{"formula": "Ba3Mg2In", "sg": "Cmmm, no. 65", "xc": "r2SCAN", "remark": "metallic, and in good metals electrons carry most of the heat", "Pugh's ductility index (B/G)": 1.72, "longitudinal elastic wave velocity (vl) [km/s]": 2.92, "transverse acoustic velocity [km/s]": 1.67, "mean sound velocity vm [km/s]": 1.86, "Debye temperature [K]": 161, "lower limit of lattice thermal conductivity [W m-1 K-1]": 0.30}
{"formula": "bismuth fluoride", "sg": "P63/mmc, no. 194", "case": "external pressure of 10 GPa", "xc": "HSE06+BSE", "median of the optical transition energies [eV]": 7.471}
{"formula": "Tm3Pt", "sg": "Pnma", "case": "no spin", "xc": "r2SCAN", "bulk modulus [GPa]": 61}
{"formula": "NiCuSb2", "sg": "P-3m1, no. 164", "case": "biaxially strained by -2% in the (11-20) plane", "xc": "r2SCAN", "remark": "without LO-TO splitting", "highest optical phonon frequency at Γ [cm-1]": 253}
{"formula": "Zr3In2Al", "sg": "P4/mmm, no. 123", "xc": "OFR2", "average DOS within approximately ±0.2 eV of the Fermi level [states/eV per atom]": 0.694}
{"formula": "Sr2Ag(AsO4)2", "sg": "C2/m, no. 12", "xc": "r2SCAN", "single-crystal elastic constant C11 [GPa]": 123, "single-crystal elastic constant C12 [GPa]": 46.6, "single-crystal elastic constant C13 [GPa]": 38.3, "single-crystal elastic constant C22 [GPa]": 124, "single-crystal elastic constant C23 [GPa]": 26.1, "single-crystal elastic constant C33 [GPa]": 93.6}
{"formula": "Ti3Ni4Ge2Si2", "sg": "Immm, no. 71", "xc": "MVS", "average DOS within approximately ±0.4 eV of the Fermi level [states/eV per atom]": 0.516}
{"formula": "ordered Ba0.5Ca0.5As", "sg": "P-62m, no. 189", "case": "p-type carriers", "xc": "HSE06 + SOC", "maximum power factor per unit relaxation time (PF/τ) at 300 K [×10¹⁰ W/(m K² s)]": 3.8, "maximum power factor per unit relaxation time (PF/τ) at 600 K [×10¹⁰ W/(m K² s)]": 12, "maximum power factor per unit relaxation time (PF/τ) at 900 K [×10¹⁰ W/(m K² s)]": 20}
{"formula": "C2H6Hg", "sg": "P21/c, no. 14", "xc": "rVV10", "calculated bandgap [eV]": 3.9}
{"formula": "SmHP4O12", "sg": "P-1, no. 2", "xc": "r2SCAN", "density of states effective mass for electrons [mₑ]": 0.54, "NC (300 K) [cm^-3]": 9.8e+18, "energy difference between the first and second conduction bands [eV]": 0.58, "effective mass of holes [mₑ]": 18, "hole DOS effective mass [mₑ]": 15, "hole effective density of states (Nv) at 300 K [cm^-3]": 1.5e+21}
{"formula": "Cs2HgNpCl6", "sg": "Pmmn", "xc": "r²SCAN+rVV10", "spin splitting between the valence band edges [eV]": 0.05, "opposite-spin conduction band edge above the CBM [eV]": 0.51}
{"formula": "Cu3Au-type MnPt3 (311)", "case": "5.8 Å slab", "xc": "r2SCAN", "net magnetic moment μ [μ_B/atom]": 1.2}